Calculated properties

formula  theory  remark  gate dielectric density [g/cm3]  electronic dielectric constant of the gate insulator
amorphous Si$_{0.8}$Ga$_{0.2}$O$_{1.9}$ deposited on GaAs  r2SCAN  a learned potential made the glass; this method failed its lab check  2.540  2.227
amorphous Mg0.7In0.3O1.15 on Ge  r2SCAN  a learned potential made the glass; this method failed its lab check  4.306  3.421
amorphous Si$_{2}$Ta$_{2}$O$_{9}$ deposited on Si  r2SCAN  a learned potential made the glass; this method failed its lab check  4.570  2.940